Calculated properties

Crystal & Space group & Method & Result \\
\hline
MgMnO$_3$ & R-3 & Boltzmann equation in r2SCAN+U & coherence fraction κ$_C$/κ$_L$ at room temperature (r2SCAN+U, BTE) 1.37 %; mean relative phonon linewidth at room temperature (BTE, r2SCAN+U) 0.78 % \\
Cu$_{3}$O$_{2}$(BO$_{3}$) & P2$_{1}$/c, No. 14 & Boltzmann equation in r2SCAN+U & coherence fraction κ$_C$/κ$_L$ at room temperature (r2SCAN+U, BTE) 12.18 %; mean relative phonon linewidth at room temperature (BTE, r2SCAN+U) 1.60 % \\
K$_2$NiO$_2$ & I4/mmm & Boltzmann equation in r2SCAN+U & coherence fraction κ$_C$/κ$_L$ at room temperature (r2SCAN+U, BTE) 4.98 %; mean relative phonon linewidth at room temperature (BTE, r2SCAN+U) 3.86 % \\
AgCoF5 & C2/c & Boltzmann equation in r2SCAN+U & coherence fraction κ$_C$/κ$_L$ at room temperature (r2SCAN+U, BTE) 28.02 %; mean phonon Γ/ω (r2SCAN+U, 300 K) 6.0 % \\
BBiCo$_2$O$_{10}$P$_2$ & P2$_1$/m & Boltzmann equation in r2SCAN+U & coherence fraction κ$_C$/κ$_L$ at room temperature (r2SCAN+U, BTE) 10.64 %; mean relative phonon linewidth at room temperature (BTE, r2SCAN+U) 2.00 % \\